DFT results

Task: estimate the B3LYP result for Cd2EuP2 (#164).
Answer: local spin moment on Eu 6.91 Bohr magnetons